Simulation summary

r2SCAN predicts that the Ca-Zn-In compound Ca2Zn3In5 (Ibam, no. 72) has an absorption cross section per unit volume of a small sphere in water from 400 to 700 nm of 10 μm²/μm³ and an absorption cross section per unit volume of a small sphere in water from 700 to 1350 nm of 4.6 μm²/μm³.